Calculated properties

crystal & space group & system & theory & enthalpy of solution of In [eV] & In dissolution enthalpy under solute-saturated conditions [eV] & misfit volume of In [Å^3] \\
\hline
NiPdSi2 & Pmc21 & dilute In solute & DFT (r2SCAN) & 0.46 & 0.73 & 8.0 \\
HfZr3N2 & P-3m1, no. 164 & In in dilute solid solution & DFT (r2SCAN) & 1.58 & 2.59 & 3.8 \\